Computed values

Within LAK, Ag3As2CsRb2 in R-3m (biaxial ε∥ = -1.5%, (0001) plane) is found to have an electron effective mass m* of 0.33 m_0.

Within HSE06, Be2Mg3Se2Te3 in R3m is found to have an electron effective mass m* of 0.24 m_0.